Calculations on AgMnF₅ (C2/c) with r²SCAN+U yield a unit cell volume of 390.6 Å³ and a number of formula units Z of 4.
With r2SCAN, we obtain for Cu₃AuSn₂ (P3̄m1) a unit cell volume of 99.01 Å³, a number of atoms in the cell of 6 and a volume per atom of 16.50 Å³.
Calculations on TaNbV₂O₁₀ (Amm2) with HISS yield a cell volume (28 atoms) of 423.9 Å³.
With PBEsol, we obtain for PbCd₂Se₂S (Cm) a unit-cell volume (12 atoms) of 359.0 Å³.
Calculations on Mn2W (I4/mmm) with r²SCAN+rVV10 yield a cell volume of 83.63 Å³, a number of atoms in the cell of 6 and a volume per atom of 13.94 Å³.
With MACE-MPA-0 (machine-learned potential), we obtain for tetragonal WO₃ (P4/ncc) a volume of the unit cell (Z = 4) of 230.0 Å³.
With r2SCAN, we obtain for BaAuO₂ (C2/m) a cell volume (8 atoms) of 186.2 Å³.
With r2SCAN, we obtain for BaCu2SnSe4 (Ama2) a conventional cell volume (Z = 4) of 854.1 Å³.
Calculations on α-Ga₂O₃ with r²SCAN+D4 yield a unit cell volume (hexagonal axes) of 286.9 Å³ and a number of atoms in the cell of 30.
Calculations on Ni₂AuIn (P4/mmm) with r2SCAN yield a volume of the conventional unit cell of 57.62 Å³ and a number of atoms in the cell of 4.
Calculations on Sr2PdGa3 (P-6m2) with PBEsol yield a conventional cell volume of 147.2 Å³ and a number of formula units Z of 1.
With rev-vdW-DF2, we obtain for HfTa₂SnSe₈ (P2/m) a unit cell volume (Z = 1) of 293.5 Å³.